DyAg(C2O4)(SO4)·H2O in C2/m / r²SCAN+rVV10 / main component Vzz of the EFG tensor at Ag: 9.43 ×10²¹ V/m² / silver electric field gradient (EFG) asymmetry parameter: 0.75 / main component Vzz of the EFG tensor at S: -1.60 ×10²¹ V/m² / sulfur electric field gradient (EFG) asymmetry parameter: 0.15 / absolute value of the nuclear quadrupole coupling constant of sulfur: 2.68 MHz / position of the highest-frequency peak in the sulfur NQR spectrum: 1.35 MHz
BaIn2Se4 in Fddd, indium vacancy, site 32h at 0.09 0.3 0.25 / r²SCAN+rVV10 with HSE06 band edges / ZPL (h⁺ capture at q = 0): 1.50 eV / reorganization energy for hole capture by the q = 0 defect: 1.06 eV